DFT results

formula	space group	case	functional	remark	result
beta-Bi₂Ti₄O₁₁	-	-1% biaxial strain parallel to (001)	PET-OMat-S (machine-learned potential)	-	minimum optical phonon frequency ω_min at the Γ point (imaginary modes negative) 17.62 cm^-1
LaCoGaN	P4/nmm, tetragonal	-	DFT (r2SCAN)	-	electric field gradient Vzz at N -1.81 ×10²¹ V/m²; nitrogen electric field gradient (EFG) asymmetry parameter 0.00; N quadrupolar coupling magnitude 0.893 MHz; maximum nitrogen nuclear quadrupole resonance (NQR) frequency 0.670 MHz
Ni₉O₁₄	P-1, triclinic	-	r2SCAN+U	-	maximum atomic magnetic moment μ_max 1.67 μ_B; magnetization 0.00 T; E(lowest non-FM order) − E(FM) -86 meV per magnetic atom
Ba₄Sb₂S	I4/mmm, tetragonal	-	DFT (PBEsol)	-	harmonic average of the effective mass of holes over crystal directions 0.533 m_0
C12H20ClN5	P-1	-	DFT (r2SCAN)	-	electronic band gap at the r2SCAN level without SOC 4.01 eV
zinc-blende CdSe	F-43m	Se 3d core level, reference: 2H-NbSe2, in space group 194	DFT (r2SCAN)	-	binding energy EB (E_VBM = 0) 53.09 eV; core-level binding energy shift -0.01 eV; initial-state core-level shift -0.65 eV; final-state contribution to the core-level shift 0.63 eV
Ta₂Ti₂Ir₃Rh	Fmmm, orthorhombic	-	hybrid DFT (HSE06)	-	minimum optical phonon frequency ω_min at the Γ point (imaginary modes negative) -41.00 cm^-1
ilmenite-type ZnGeO3	R-3	Er on Zn's site, in the growth that favours it most	r2SCAN with HSE06 band edges	-	formation energy at the VBM for charge state +1 -2.17 eV; formation energy at the VBM for charge state 0 2.23 eV
Hg₃(SeO₄)(TeO₃)₂	P2₁, monoclinic	-	DFT (r2SCAN)	-	electronic band gap at the r2SCAN level without SOC 2.66 eV
Be₂CuAlTe₄	I-42m, tetragonal	-	hybrid DFT (HSE06)	-	stiffness matrix element C33 86.11 GPa; stiffness matrix element C44 42.80 GPa; Poisson's ratio νH in the Hill approximation 0.250; longitudinal wave speed cL in a polycrystal 4.404 km/s; aggregate shear-wave velocity VS 2.542 km/s; Debye temperature from elastic constants 287.7 K
Ge(100) with a ScRh₃ overlayer	-	-	r2SCAN with HSE06 band edges	this method failed its lab check	barrier height ΦBn 0.50 eV; barrier height ΦBp 0.15 eV
(321) LiNb₆Ir surface	Pm-3, cubic	-	DFT (r2SCAN)	-	surface energy γ 2.5 J/m²